Calculated properties

With DFT-LDA, we obtain for Zn2CuBa (R3m) a reflectivity R(λ = 589 nm) of 69.72 %, a real part of the complex refractive index at 589 nm of 1.107, an absorption index k at 589 nm of 3.192, a real part of the complex refractive index at 193 nm of 0.732 and an absorption index k at 193 nm of 1.436. With LAK, we obtain for NiPt3Si8 (Pm-3m) a reflectivity R(λ = 589 nm) of 33.87 %, a real part of the complex refractive index at 193 nm of 2.103 and an absorption index k at 193 nm of 2.059. With SCAN, we obtain for strontium oxide (P63/mmc) ((11-20) biaxial strain, ε = -1%) a reflectivity R(λ = 589 nm) of 10.87 %, a real part of the complex refractive index at 589 nm of 1.984, an absorption index k at 589 nm of 0.000, a real part of the complex refractive index at 193 nm of 1.805 and an absorption index k at 193 nm of 1.012. Experimentally, unstrained SrO (Fm-3m) has a refractive index of 1.87 (average index). Calculations on Sn3Ag3Cu4 (P3m1) with GGA-PBEsol yield a reflectivity R(λ = 589 nm) of 82.31 %, a real part of the complex refractive index at 589 nm of 1.076, an absorption index k at 589 nm of 4.475, a real part of the complex refractive index at 193 nm of 0.800 and an absorption index k at 193 nm of 1.693.